Computed values

formula; symmetry; functional; result
Ge1 O4 Pt1; Cmmm; DFT-PBEsol; "cell volume (12 atoms) 121.9 Å³; volume per atom 10.15 Å³"
NiRuIr6; P4/mmm; DFT-r2SCAN; "volume of the conventional unit cell 110.0 Å³; number of formula units Z 1"
Au1 Sb1; Fm-3m; DFT-PBEsol; "volume of the unit cell 180.7 Å³; number of formula units Z 4"
Au1 C4 Cs3 N4; R3c; DFT-PBEsol; "cell volume V (hexagonal axes, 72 atoms) 1784 Å³; volume per atom 24.77 Å³"
Ca5YGe3; Cccm; DFT-r2SCAN; "unit-cell volume 1080 Å³; number of formula units Z 4"
Nb2 S2 Se4 Ta1; P3m1; r²SCAN+rVV10; "cell volume V 191.3 Å³; number of formula units Z 1"
Pt4Au5P; Cmmm; DFT-r2SCAN; "cell volume (Z = 4) 656.4 Å³; volume per atom 16.41 Å³"
wurtzite boron nitride; -; DFT-PBE; "cell volume 23.98 Å³; number of formula units Z 2"